{"formula": "GaIr4La2Ge3", "sg": "P-4m2, no. 115", "case": "193Ir Mössbauer resonance", "xc": "r²SCAN", "average isomer shift relative to Ir metal [mm/s]": 0.18}
{"formula": "In2Ir3Nb", "sg": "P4/mmm, no. 123", "case": "193Ir Mössbauer resonance", "xc": "r²SCAN", "average isomer shift relative to Ir metal [mm/s]": -0.29}
{"formula": "Al2Ir2Y", "sg": "P4/nmm, no. 129", "case": "193Ir Mössbauer resonance", "xc": "r²SCAN", "average isomer shift relative to Ir metal [mm/s]": 1.10}
{"formula": "Ir6MnNb", "sg": "P-6m2, no. 187", "case": "193Ir Mössbauer resonance", "xc": "r²SCAN", "average isomer shift relative to Ir metal [mm/s]": 0.47}